Computed values

r²SCAN run on PtInSn intermetallic (F-43m) finished: formation energy = -0.6 eV/atom
r2SCAN + SOC run on Ruddlesden–Popper Nd2Ti2O5S2 (remark: The undoped crystal's own electrons and holes change the coefficient by 10 μV/K or more up to 10¹⁸ per cm³ at 900 K, and the second set's often at heavier doping and lower temperature too. Those values hang on the gap, and on giving electrons and holes the same relaxation time. r2SCAN usually makes a gap too narrow. In the DFT code and without spin-orbit coupling, HSE06 gives these bands a gap of 2.02 eV) finished: intrinsic a-axis conductivity per unit relaxation time (σ_a/τ) at T = 600 K = 0.00024 ×10¹⁸ per Ω m s, intrinsic a-axis conductivity per unit relaxation time (σ_a/τ) at T = 900 K = 0.014 ×10¹⁸ per Ω m s, undoped electrical conductivity over relaxation time along the c axis at 600 K = 1.5e-06 ×10¹⁸ per Ω m s, undoped electrical conductivity over relaxation time along the c axis at 900 K = 0.00021 ×10¹⁸ per Ω m s
GGA-PBEsol run on CaY2O4 (Fd-3m) finished: calculated band gap E_g = 4.2 eV
r²SCAN run on Ge2O3F2 (P-1), (01-1) surface plane, outermost layer F (out of OF2), subsurface half a plane of Ge, OF (out of OF2) and O finished: scalar surface stress ½ Tr f (positive if tensile) = -3.1 N/m
HSE run on NiSi3P4 (I-42m) finished: calculated smallest direct band-gap energy E_g,dir = 0.99 eV, calculated fundamental gap including spin–orbit effects = 0.90 eV
r2SCAN+rVV10 run on a-Te0.68Si0.25Sb0.07 (remark: a learned potential made the glass; this method failed its lab check; its conductivities tend to be low) finished: κ_AF at 100 K = 0.105 W/(m K), κ_AF at 150 K = 0.110 W/(m K), κ_AF at 200 K = 0.113 W/(m K), κ_AF at 250 K = 0.114 W/(m K), κ_AF at 400 K = 0.115 W/(m K), κ_AF at 500 K = 0.116 W/(m K)
r2SCAN+U run on Ti2VO2(PO4)2 (P2_1/c) finished: conduction-band effective mass = 7.80 m0
r²SCAN run on Nb2AuIn (I4/mmm) finished: partial DOS of Nb 4d states at E_F per eV and Nb atom = 1.05, partial DOS of Au 5d states at E_F per eV and Au atom = 0.15, partial DOS of In 5s states at E_F per eV and In atom = 0.023, partial DOS of In 5p states at E_F per eV and In atom = 0.23
r2SCAN+U run on Cu2NiGeO4 (P2/m), at 300 K finished: phonon frequency below which 50% of the heat is carried for a grain size of 100 nm = 137 cm⁻¹, phonon frequency below which 90% of the heat is carried for a grain size of 100 nm = 283 cm⁻¹
HSE run on hexagonal TmH3 (P-3c1), mobile holes (h⁺) finished: S (600 K, doping 1e+18 cm⁻³) = 44 μV K⁻¹, S (600 K, doping 1e+19 cm⁻³) = 166 μV K⁻¹, S (600 K, doping 1e+20 cm⁻³) = 89 μV K⁻¹
DFT-LDA run on In4AlP4Sb (Imm2), +3% biaxial strain in the (001) plane finished: E_strained − E_unstrained = 12.06 meV/atom, half-trace of the in-plane stress tensor (compression negative) = 2.438 GPa
r²SCAN run on luberoite (Pt5Se4), V_{Pt}^0 center, site 4e at 0.22 0.16 0.67, Pt-rich finished: energy of formation with atoms fixed at their unrelaxed positions = 1.84 eV, total magnetic moment change ΔM = 0.0 μB
r2SCAN+U run on Sr4CoFeO8 (strontium cobalt iron oxide) (Cmmm) finished: atomic volume = 13 Å³ per atom
r2SCAN+rVV10 run on P63/mmc NiAs(10-10) on R32 Ni3S2(21-31) finished: work of interfacial separation = 0.923 J/m2, shortest distance across the interface = 2.24 Å, contact potential difference = -0.263 eV
r2SCAN + SOC run on HfTiFeCo intermetallic (F-43m) finished: hafnium orbital moment m_orb for S ∥ a = -0.010 μB, titanium orbital moment m_orb for S ∥ a = -0.034 μB, iron orbital moment m_orb for S ∥ a = 0.017 μB, cobalt orbital moment m_orb for S ∥ a = 0.053 μB
r²SCAN run on Sr2MgGa4Ge3 (strontium magnesium gallium germanide) (P-4m2) finished: occupation n_4p per Ge atom = 3.0, centre of gravity of the occupied Ge 4p states with respect to the Fermi energy = -3.58 eV
r²SCAN run on NbMnB2 (Pnma) finished: formation energy = -0.6 eV/atom
r2SCAN+U run on Ba2V3F12 (P-1) finished: C44 = 34.0 GPa, C55 = 35.7 GPa, C66 = 28.5 GPa, C14 = -7.1 GPa, C15 = -5.9 GPa, C16 = 6.0 GPa
r²SCAN run on CuAu-type InGaAs2, (C_{As}–Zn_{Ga}) defect complex, an ordered alloy finished: E_bind (C_{As}^1- + Zn_{Ga}^1- ⇌ (C_{As}-Zn_{Ga})^2-, > 0 is attractive) = -0.39 eV
r2SCAN+rVV10 shifted to the HSE06 gap run on C19H15NO4 (P-1) finished: static refractive index n(0) = 1.82, high-frequency dielectric constant ε_∞ = 3.30, refractive index at 589 nm = 1.87, long-wavelength birefringence = 0.407, birefringence at a wavelength of 589 nm = 0.478, Abbe value = 18
r2SCAN + SOC run on Sc2FeGa8 (P4/mmm) finished: iron orbital moment m_orb for S ∥ a = 0.054 μB
r2SCAN+rVV10 run on CrNbSe4S (P2_1/m) finished: logarithmic derivative of the magnetic moment with respect to volume = 0.15, bulk modulus (K) = 37.4 GPa
r2SCAN+rVV10 with HSE06 band edges run on La4Ti3O12(10-14) covered by W2B(001) (remark: this method failed a lab check: a barrier's change between two metals on one substrate) finished: Schottky barrier height for electrons = 1.00 eV, Schottky barrier height for holes = 3.50 eV
r2SCAN+rVV10 run on amorphous silicon aluminum zirconium oxynitride (Al/(Si+Al+Zr) = 0.24, Zr/(Si+Al+Zr) = 0.18, N/(N+O) = 0.43) (remark: a learned potential made the glass) finished: ρ = 3.388 g cm⁻³, Young modulus = 155.883 GPa, average cation coordination = 4.393, mean bond distance = 1.838 Å, E_form = -2.254 eV/atom
r²SCAN run on Sr2AgGe (Fm-3m) finished: mean Sr Bader volume = 20.4 Å3, mean Ag Bader volume = 33.2 Å3, mean Ge Bader volume = 40.1 Å3
r²SCAN run on LuPdGa2 intermetallic (Cmcm) finished: C44 = 68.9 GPa, C55 = 84.7 GPa, C66 = 42.4 GPa
r2SCAN+rVV10 run on Ca2PCl (C2/c) finished: E_hull = 0.0 meV/atom, atomization energy per atom = 4.30 eV/atom, mass density = 2.46 g cm⁻³
r²SCAN run on YMg2In3 (Immm) finished: formation energy = -0.3 eV/atom
GGA-PBEsol run on LiAcBi (P-6m2), (30-31) surface finished: surface energy per unit area = 0.8 J/m2
r2SCAN+rVV10 run on Ba2MgBiSb (barium magnesium bismuth antimonide) (Cmc2_1) finished: bulk modulus B = 31 GPa
r²SCAN run on Cd2HgZnS4 (cadmium mercury zinc sulfide) (R3m), +3% uniaxial strain along [1-100], other dimensions held finished: lowest zone-center optical phonon frequency (negative if imaginary) = 26.42 cm⁻¹
PET-OMat-S (machine-learned potential) run on MnPt4Ni3 (I4/mmm) finished: bulk modulus B = 149 GPa